DFT results

Q: What does r²SCAN+rVV10 give for triclinic C6H10N4O4 (space group No. 2)?
A: The shear modulus is 8.6 GPa, the Young's modulus is 22.1 GPa, the Poisson ratio is 0.29, the density is 1.64 g/cm³, the hydrostatic bulk modulus is 15.4 GPa and the universal anisotropy index is 7.3.

Q: What does r2SCAN meta-GGA give for hexagonal Mg2ZnBN3 (space group No. 194)?
A: The shear modulus is 45 GPa and the Young's modulus is 119 GPa.

Q: What does r2SCAN meta-GGA give for cubic Co5MnS8 (space group No. 216)?
A: The shear modulus is 56.5 GPa, the Young's modulus is 144 GPa, the Poisson ratio is 0.27, the density is 4.63 g/cm³, the hydrostatic bulk modulus is 106 GPa and the universal anisotropy index is 0.08.

Q: What does r²SCAN+rVV10 give for orthorhombic cesium selenide (space group No. 62)?
A: The shear modulus is 6 GPa and the Young's modulus is 15 GPa.

Q: What does r2SCAN meta-GGA give for monoclinic Pt3In2Sn2 (space group No. 12)?
A: The shear modulus is 35.9 GPa, the Young's modulus is 97.7 GPa, the Poisson ratio is 0.36, the density is 12 g/cm³, the hydrostatic bulk modulus is 113 GPa and the universal anisotropy index is 0.91.

Task: estimate the r²SCAN+rVV10 result for orthorhombic AgTe5 (space group No. 63).
Answer: shear modulus 13 GPa and Young's modulus 36 GPa

Task: estimate the r2SCAN meta-GGA result for tetragonal SrAg4As2 (space group No. 136).
Answer: shear modulus 30.2 GPa, Young's modulus 79.8 GPa, Poisson ratio 0.32, density 7.70 g/cm³, hydrostatic bulk modulus 74.3 GPa and universal anisotropy index 0.01

Task: estimate the r2SCAN meta-GGA result for orthorhombic MnIr4Al3 (space group No. 47).
Answer: shear modulus 127 GPa, Young's modulus 324 GPa, Poisson ratio 0.28, density 13.9 g/cm³, hydrostatic bulk modulus 241 GPa and universal anisotropy index 0.23

Task: estimate the r2SCAN meta-GGA result for tetragonal Mo2Ru5AlB2 (space group No. 127).
Answer: shear modulus 189 GPa, Young's modulus 466 GPa, Poisson ratio 0.23, density 10 g/cm³, hydrostatic bulk modulus 292 GPa and universal anisotropy index 0.03

Task: estimate the r2SCAN meta-GGA result for tetragonal Mg4Au5Sn (space group No. 123).
Answer: shear modulus 19.3 GPa, Young's modulus 53.9 GPa, Poisson ratio 0.40, density 10.9 g/cm³, hydrostatic bulk modulus 89.6 GPa and universal anisotropy index 1.6

Q: What does r2SCAN meta-GGA give for orthorhombic Dy3NiSi2 (space group No. 62)?
A: The shear modulus is 50.8 GPa, the Young's modulus is 127 GPa, the Poisson ratio is 0.25, the density is 7.72 g/cm³, the hydrostatic bulk modulus is 83.8 GPa and the universal anisotropy index is 0.44.

Task: estimate the r2SCAN meta-GGA result for triclinic Ge15RuTe8Se8 (space group No. 1).
Answer: shear modulus 21 GPa and Young's modulus 52 GPa

Q: What does r²SCAN+U give for trigonal K3MoO5 (space group No. 164)?
A: The shear modulus is 14 GPa and the Young's modulus is 35 GPa.

Task: estimate the r2SCAN meta-GGA result for Ba3Nb2O7 (space group I4/mmm).
Answer: shear modulus 70 GPa and Young's modulus 179 GPa

Task: estimate the r2SCAN meta-GGA result for monoclinic barium orthotitanate.
Answer: shear modulus 31.7 GPa, Young's modulus 82.5 GPa, Poisson ratio 0.30, density 5.16 g/cm³, hydrostatic bulk modulus 69.3 GPa and universal anisotropy index 0.34
In the lab, it shows a density of 5.3 g/cm³ (pycnometric).

Task: estimate the r2SCAN meta-GGA result for tetragonal Nb4WMn5 (space group No. 123).
Answer: shear modulus 110 GPa, Young's modulus 288 GPa, Poisson ratio 0.31, density 9.85 g/cm³, hydrostatic bulk modulus 246 GPa and universal anisotropy index 0.50

Q: What does r2SCAN meta-GGA give for orthorhombic BaMgAgAl2 (space group No. 44)?
A: The shear modulus is 27.0 GPa, the Young's modulus is 68.2 GPa, the Poisson ratio is 0.26, the density is 4.29 g/cm³, the hydrostatic bulk modulus is 48.0 GPa and the universal anisotropy index is 0.49.

Q: What does r2SCAN meta-GGA give for orthorhombic MnRh3Zn2 (space group No. 65)?
A: The shear modulus is 85.8 GPa, the Young's modulus is 224 GPa, the Poisson ratio is 0.30, the density is 10.2 g/cm³, the hydrostatic bulk modulus is 189 GPa and the universal anisotropy index is 0.80.

Task: estimate the r2SCAN meta-GGA result for hexagonal Laves phase HfFe2.
Answer: shear modulus 92 GPa and Young's modulus 229 GPa

Q: What does r²SCAN+U give for orthorhombic perovskite ScVO3?
A: The shear modulus is 82.3 GPa, the Young's modulus is 217 GPa, the Poisson ratio is 0.32, the density is 4.62 g/cm³, the hydrostatic bulk modulus is 194 GPa and the universal anisotropy index is 0.53.

Task: estimate the r2SCAN meta-GGA result for tetragonal Y2NiIn8 (space group No. 123).
Answer: shear modulus 30.3 GPa, Young's modulus 79.1 GPa, Poisson ratio 0.31, density 7.57 g/cm³, hydrostatic bulk modulus 67.9 GPa and universal anisotropy index 0.22

Q: What does r2SCAN meta-GGA give for Ba3Y2Zr2Si16N28 (space group P3m1)?
A: The shear modulus is 122 GPa and the Young's modulus is 302 GPa.

Task: estimate the r2SCAN meta-GGA result for rhombohedral ZnHfO3 (space group No. 167).
Answer: shear modulus 90 GPa and Young's modulus 234 GPa

Q: What does r2SCAN meta-GGA give for monoclinic ScHfTi2N4 (space group No. 10)?
A: The shear modulus is 186 GPa, the Young's modulus is 452 GPa, the Poisson ratio is 0.22, the density is 7.45 g/cm³, the hydrostatic bulk modulus is 265 GPa and the universal anisotropy index is 0.06.

Task: estimate the r2SCAN meta-GGA result for orthorhombic Ca3Zn9Al2 (space group No. 71).
Answer: shear modulus 34.1 GPa, Young's modulus 86.7 GPa, Poisson ratio 0.27, density 4.95 g/cm³, hydrostatic bulk modulus 62.4 GPa and universal anisotropy index 1.5

Task: estimate the r2SCAN meta-GGA result for Ba4Mg3Ag2 (space group C2/m).
Answer: shear modulus 7.6 GPa, Young's modulus 19.6 GPa, Poisson ratio 0.30, density 4.08 g/cm³, hydrostatic bulk modulus 15.6 GPa and universal anisotropy index 2.0

Task: estimate the DFT (PBEsol) result for hexagonal Ti2Mn3Si (space group No. 194).
Answer: shear modulus 109 GPa and Young's modulus 282 GPa

Task: estimate the r2SCAN meta-GGA result for TiRhPt2 (space group P4/mmm).
Answer: shear modulus 135 GPa, Young's modulus 344 GPa, Poisson ratio 0.28, density 15.4 g/cm³, hydrostatic bulk modulus 261 GPa and universal anisotropy index 0.27

Task: estimate the r²SCAN+U result for orthorhombic MnIn2SbO8 (space group No. 65).
Answer: shear modulus 75.2 GPa, Young's modulus 198 GPa, Poisson ratio 0.32, density 6.27 g/cm³, hydrostatic bulk modulus 176 GPa and universal anisotropy index 2.5

Task: estimate the r2SCAN meta-GGA result for tetragonal TaSe4 (space group No. 124).
Answer: shear modulus 38.8 GPa, Young's modulus 94.4 GPa, Poisson ratio 0.21, density 7.20 g/cm³, hydrostatic bulk modulus 55.2 GPa and universal anisotropy index 0.52

Task: estimate the r²SCAN+rVV10 result for orthorhombic Sr3LaTe4 (space group No. 65).
Answer: shear modulus 24.9 GPa, Young's modulus 62.4 GPa, Poisson ratio 0.25, density 5.28 g/cm³, hydrostatic bulk modulus 42.1 GPa and universal anisotropy index 1.7

Q: What does r2SCAN meta-GGA give for rhombohedral LaSc2Fe9 (space group No. 166)?
A: The shear modulus is 56.0 GPa, the Young's modulus is 145 GPa, the Poisson ratio is 0.29, the density is 6.74 g/cm³, the hydrostatic bulk modulus is 115 GPa and the universal anisotropy index is 0.11.